DFT results

- tetragonal strontium silver oxide (Sr<sub>2</sub>AgO<sub>4</sub>) (#139): r²SCAN (remark: without LO-TO splitting) highest optical phonon frequency at Γ 659 1/cm
- triclinic Bi<sub>3</sub>O<sub>12</sub>SbW<sub>2</sub> (#1): r²SCAN (remark: without LO-TO splitting) highest optical phonon frequency at Γ 991 1/cm
- tetragonal ordered InAs<sub>0.8</sub>Sb<sub>0.2</sub> (#119): PBEsol (remark: without LO-TO splitting) highest optical phonon frequency at Γ 217 1/cm
- monoclinic silver copper platinum oxide (AgCuPtO<sub>4</sub>) (#12): r²SCAN (remark: without LO-TO splitting) highest optical phonon frequency at Γ 631 1/cm
- SrHfO3 (Pnma): r²SCAN (remark: without LO-TO splitting) highest optical phonon frequency at Γ 814 1/cm
- RbAcS2 (P63/mmc): optB86b-vdW (remark: without LO-TO splitting) highest optical phonon frequency at Γ 250 1/cm
- monoclinic CoO<sub>8</sub>P<sub>2</sub>Sr (#12): r²SCAN+U (remark: without LO-TO splitting) highest optical phonon frequency at Γ 1153 1/cm
- As2OSeS (P1, triclinic), (010)-plane biaxial strain: -0.8%: rVV10 (remark: without LO-TO splitting) highest optical phonon frequency at Γ 657 1/cm
- hexagonal hafnium gold zinc nitride (Hf<sub>4</sub>AuZnN<sub>2</sub>) (#187): PET-MAD-S 1.6 (machine-learned potential) (remark: without LO-TO splitting) highest optical phonon frequency at Γ 514 1/cm
- NdSbTe (P4/nmm): r²SCAN+rVV10 (remark: has imaginary modes; without LO-TO splitting) highest optical phonon frequency at Γ 141 1/cm
- monoclinic Bi<sub>3</sub>Fe<sub>2</sub>Pd<sub>2</sub>SbZr<sub>4</sub> (#5): r²SCAN (remark: without LO-TO splitting) highest optical phonon frequency at Γ 239 1/cm
- monoclinic AsGaIn<sub>3</sub>P<sub>3</sub> (#6), -1.5% biaxial strain in the (001) plane: r²SCAN (remark: without LO-TO splitting) highest optical phonon frequency at Γ 354 1/cm